Calculated properties

1. YNiAl [No. 189]: r2SCAN+D3 formation enthalpy -0.59 eV/atom
2. Cu₆MgOF₁₁ [No. 1]: r2SCAN+U zz component of the Mg electric-field-gradient tensor in its principal axis system -0.86 ×10²¹ V/m², η_Q(Mg) 0.86, Mg quadrupolar coupling constant C_Q (absolute value) 4.15 MHz, highest pure quadrupole resonance frequency of magnesium 1.12 MHz, zz component of the O electric-field-gradient tensor in its principal axis system -7.22 ×10²¹ V/m², η_Q(O) 0.14
3. La₃SnN [No. 194]: r2SCAN+rVV10 L* 68, CIELAB red-green coordinate a* 1, color parameter b* 0.00, chroma C* 1
4. CrTiWO₆ [No. 102]: r2SCAN+U shifted to the HSE06 gap RI (long-wavelength limit) 2.64, ε_∞ 6.95, 589 nm refractive index 3.03, double refraction at long wavelengths 0.119, birefringence at 589 nm 0.318, direct optical absorption onset E_onset at 1 μm⁻¹ 1.58 eV
5. Sr₄CrMoO₈ [No. 12], for T = 300 K: r2SCAN+U lattice heat conductivity 5.5 W/(m K), lattice thermal conductivity without isotope scattering 5.6 W/(m K), phonon thermal conductivity for a grain size of 100 nm 3.9 W/(m K), phonon thermal diffusivity 2.2 mm²/s, C_V/V 2.48 MJ/(m³ K), heat-capacity-weighted relative anharmonic linewidth (% of phonon frequency) 2.4
6. Ta₀.₆Ge₀.₄O₂.₃ gate dielectric on Ge: dielectric-dependent PBE0 (remark: a learned potential made the glass; this method failed its lab check) calculated insulator band gap 6.258 eV
7. AcCd₃P₃ [No. 194]: r2SCAN+rVV10 energy spacing of the two uppermost valence bands 0.00 eV
8. ScAu₂Al₂ [No. 129]: DFT (r2SCAN) zz component of the Sc electric-field-gradient tensor in its principal axis system 2.03 ×10²¹ V/m², η_Q(Sc) 0.00, Sc quadrupolar coupling constant C_Q (absolute value) 10.8 MHz, highest pure quadrupole resonance frequency of scandium 2.31 MHz
9. PbGeF₆ [No. 148]: DFT (r2SCAN) crystal density 5.53 g/cm^3, decomposition energy ΔE_d (compound minus competing phases) 20 meV/atom, cohesive energy 4.16 eV/atom
10. Li₂MnSn₃O₈ [No. 166]: r2SCAN with spin-orbit coupling in second variation orbital magnetic moment of the most magnetic atom (r2SCAN) -0.001 μB
11. Bi2In4S9 [P-3c1], interstitial In, in the growth that favours it most: r2SCAN with HSE06 band edges (remark: further charges may be stable) formation energy at the VBM for charge state +3 -2.48 eV, formation energy at the VBM for charge state +1 0.37 eV
12. Na₄AgPd₃O₈ [No. 12]: hybrid DFT (HSE06) calculated E_gap 2.02 eV